Simulation summary

Co2 Nb1 Zr1 (P2_1/m) | r²SCAN | energy above hull 77 meV/atom | cohesive energy 5.54 eV/atom | states at Fermi level 0.69 per eV per atom | unenhanced Sommerfeld coefficient 6.44 mJ/(mol K²) | density 8.18 g/cm³
Co1 Ir1 Nb1 Ru1 (Pmmm) | r²SCAN | energy above hull 55 meV/atom | cohesive energy 6.45 eV/atom | states at Fermi level 0.65 per eV per atom | unenhanced Sommerfeld coefficient 6.12 mJ/(mol K²) | density 13.26 g/cm³ | formation energy with spin-orbit coupling -0.309 eV/atom
MgAgGa (P-62m) | r²SCAN | energy above hull 0.0 meV/atom | cohesive energy 2.63 eV/atom | states at Fermi level 0.27 per eV per atom | unenhanced Sommerfeld coefficient 1.89 mJ/(mol K²) | density 6.32 g/cm³
Mg5ZrAg4 (P4/mmm) | r²SCAN | energy above hull 23 meV/atom | cohesive energy 2.72 eV/atom | states at Fermi level 0.37 per eV per atom | unenhanced Sommerfeld coefficient 8.7 mJ/(mol K²) | density 5.64 g/cm³
Ba2 Mg1 Te5 Y1 (Cmc2_1) | r2SCAN+rVV10 | energy above hull 74 meV/atom | cohesive energy 4.16 eV/atom | states at Fermi level 0.61 per eV per atom | unenhanced Sommerfeld coefficient 12.87 mJ/(mol K²) | density 5.33 g/cm³ | formation energy with spin-orbit coupling -1.592 eV/atom
Pd2 Si2 Tb1 (I4/mmm) | r²SCAN | energy above hull 0.0 meV/atom | states at Fermi level 0.42 per eV per atom | unenhanced Sommerfeld coefficient 4.90 mJ/(mol K²) | density 8.37 g/cm³
Co2 Sn2 Zr1 (Pmmn) | r²SCAN | energy above hull 84 meV/atom | cohesive energy 4.57 eV/atom | states at Fermi level 0.33 per eV per atom | unenhanced Sommerfeld coefficient 3.85 mJ/(mol K²) | density 8.38 g/cm³ | formation energy with spin-orbit coupling -0.233 eV/atom
N2 Zr3 (R-3m) | r²SCAN | energy above hull 14 meV/atom | cohesive energy 6.92 eV/atom | states at Fermi level 0.40 per eV per atom | unenhanced Sommerfeld coefficient 4.75 mJ/(mol K²) | density 6.88 g/cm³
Mn1 Pd6 Ta1 (P4/mmm) | r²SCAN | energy above hull 0.0 meV/atom | cohesive energy 4.95 eV/atom | states at Fermi level 0.25 per eV per atom | unenhanced Sommerfeld coefficient 4.64 mJ/(mol K²) | density 12.05 g/cm³ | formation energy with spin-orbit coupling -0.480 eV/atom
Al2 Fe1 Rh1 (P4/mmm) | r²SCAN | energy above hull 45 meV/atom | cohesive energy 4.98 eV/atom | states at Fermi level 0.40 per eV per atom | unenhanced Sommerfeld coefficient 3.80 mJ/(mol K²) | density 6.84 g/cm³
Ce1 Li3 S6 Zr2 (C2/m) | r²SCAN | energy above hull 66 meV/atom | cohesive energy 4.96 eV/atom | states at Fermi level 0.53 per eV per atom | unenhanced Sommerfeld coefficient 15.0 mJ/(mol K²) | density 3.87 g/cm³
Ir1 Nb1 Ni1 V1 (Pmmm) | r²SCAN | energy above hull 98 meV/atom | cohesive energy 6.11 eV/atom | states at Fermi level 0.68 per eV per atom | unenhanced Sommerfeld coefficient 6.40 mJ/(mol K²) | density 11.8 g/cm³ | formation energy with spin-orbit coupling -0.391 eV/atom